When Ni2GeSe3 (space group Imm2) is calculated with DFT-r2SCAN, the EFG V_zz (Ni) is 1.94 ×10²¹ V/m², the asymmetry parameter η of the Ni EFG tensor is 0.18, the absolute value of the nuclear quadrupole coupling constant of nickel is 7.61 MHz, the highest-frequency Ni NQR line is 3.83 MHz, the EFG V_zz (Ge) is -3.20 ×10²¹ V/m² and the asymmetry parameter η of the Ge EFG tensor is 0.65.
We ran HSE06+D3 on CaO4Br2 (space group Ccce) and found that its lowest zone-center optical phonon frequency (negative if imaginary) is 74.57 1/cm.